{"formula": "monoclinic Ag2HgSiTeSe3", "sg": "Cm", "xc": "r2SCAN+rVV10 and r2SCAN", "frequency of the most intense IR-active phonon [cm^-1]": 372, "intensity of the strongest IR band [km/mol]": 482, "total IR intensity [km/mol]": 1626, "highest LO frequency of the IR-active modes [cm^-1]": 425}
{"formula": "triclinic SrBi6O4(PO4)4", "sg": "P-1", "case": "vanadium on the Bi site, 2i Wyckoff site with reduced coordinates (0.33, 0.13, 0.51)", "xc": "r2SCAN with HSE06 band edges", "number of unpaired electrons per defect of charge +2": 0.00, "number of unpaired electrons per defect of charge +1": 1, "number of unpaired electrons per defect of charge 0": 2, "number of unpaired electrons per defect of charge -1": 3, "number of unpaired electrons per defect of charge -2": 4}
{"formula": "ZrNiSi3", "sg": "Cmmm", "xc": "DFT (PBEsol)", "wavenumber of the lowest-lying optical phonon at the Brillouin zone centre (negative if imaginary) [cm^-1]": 85.02}
{"formula": "amorphous Sb40S50Te10", "xc": "r2SCAN+rVV10", "remark": "a learned potential made the glass; this method failed its lab check; its conductivities tend to be low", "thermal conductivity (Allen-Feldman, 600 K) [W/(m·K)]": 0.205}